DFT (r2SCAN) predicts that tetragonal CuLiO (I4/mmm, No. 139) has a magnetic moment of 0.00 μB/formula unit. DFT (r2SCAN) predicts that rhombohedral Nb4TiS4 (R-3m, No. 166) has a net moment per formula unit of 0.00 μB. DFT (r2SCAN) predicts that cubic trifluoroborane (BF3) (Pm-3m, No. 221) has a magnetic moment of 0.00 μB per formula unit. DFT-PBEsol gives trigonal IrBaGeO6 (P312, No. 149) (remark: not the ground state) a net magnetic moment of 1.70 μB/formula unit. DFT-PBE gives monoclinic CoRu2PtSi4 (Pm, No. 6) a total magnetic moment of 0.18 μB per formula unit. DFT-PBEsol predicts that tetragonal iron distannide (FeSn2) (P4/mmm, No. 123) (remark: another spin order may be lower) has a total spin moment per formula unit of 1.62 μB. hybrid DFT (HSE06) gives tetragonal Al2Ir2FeMnNb2 (P-4m2, No. 115) (remark: doubtful: the cell isn't fully relaxed; another spin order may be lower) a total magnetic moment of 1.39 μB per formula unit. hybrid DFT (HSE06) gives Cr2TeO6 (P42/mnm) a net magnetic moment of 0.00 μB per formula unit. DFT (r2SCAN) predicts that Sc3MnRh4 (P4/mmm) has a total magnetic moment per formula unit of 4.6 μB. DFT (r2SCAN) predicts that tetragonal BeCoNb4 (I422, No. 97) (remark: the magnetic order is undecided) has a total magnetic moment of 0.00 μB/formula unit. DFT (r2SCAN) gives Mg4Te3S (Pmm2) a total magnetic moment per formula unit of 0.00 μB. r2SCAN+rVV10 gives monoclinic SnCs3F5 (Cm, No. 8) a total magnetic moment of 0.00 μB per formula unit. DFT (r2SCAN) predicts that VZn8 (I4/mmm) has a magnetic moment of 0.00 μB/formula unit. r2SCAN+U gives trigonal ZrNi2ZnO5 (P3, No. 143) a magnetic moment per formula unit of 0.00 μB. PBE0 predicts that hexagonal beryllium aluminum oxide (BeAl2O4) (P6_3mc, No. 186) has a net moment of 0.00 μB/formula unit. DFT (r2SCAN) predicts that Ge2TeSe (R3m) has a magnetic moment of 0.00 μB per formula unit. DFT-PBE predicts that hexagonal Zn6Zr2Ca (P6/mmm, No. 191) has a net magnetic moment of 0.00 μB/formula unit. vdW-DF3-opt2 gives monoclinic Er2Cl3 (C2/m, No. 12) (remark: 4f moments left out) a net moment per formula unit of 0.00 μB. r2SCANh predicts that pyrochlore lutetium stannate has a magnetic moment of 0.00 μB per formula unit. hybrid DFT (HSE06) predicts that tetragonal Th2Ba3O7 (I4/mmm, No. 139) has a total magnetic moment of 0.00 μB/formula unit. DFT (r2SCAN) gives tetragonal Fe8Mn (I4/mmm, No. 139) a total spin moment of 19.04 μB/formula unit. DFT (r2SCAN) gives hexagonal RhCa3N3 (P6_3/m, No. 176) a total magnetic moment per formula unit of 0.00 μB. DFT (r2SCAN) gives orthorhombic Ni3CoFe4B4 (Amm2, No. 38) (remark: another spin order may be lower) a total spin moment per formula unit of 11.09 μB. hybrid DFT (HSE06) predicts that Fe2Ni3Cu (P4/mmm) (remark: another spin order may be lower) has a magnetic moment per formula unit of 8.21 μB. DFT-PBEsol predicts that SbVO4 (P21/c) (remark: not the ground state) has a magnetic moment of 1.93 μB/formula unit. DFT (r2SCAN) predicts that trigonal Al15FeGe16O48 (P312, No. 149) (remark: the magnetic order is undecided) has a total spin moment of 5.00 μB per formula unit. DFT (r2SCAN) predicts that cubic Co2FeHf (Fm-3m, No. 225) has a total spin moment of 5.75 μB/formula unit. DFT (r2SCAN) gives orthorhombic PtTh (Pnma, No. 62) a total magnetic moment of 0.00 μB per formula unit. PBE+U predicts that tetragonal V2ScF11 (I4/mcm, No. 140) (remark: another spin order may be lower) has a magnetic moment of 2.00 μB/formula unit. DFT (r2SCAN) predicts that Hf10Ga3Pb2C6 (P-6m2) has a magnetic moment of 0.00 μB per formula unit. DFT (r2SCAN) predicts that orthorhombic CuNa3O2 (Ibam, No. 72) has a magnetic moment per formula unit of 0.00 μB. DFT (r2SCAN) predicts that monoclinic Al3Fe3Mn2 (C2/m, No. 12) has a total spin moment of 12.54 μB per formula unit.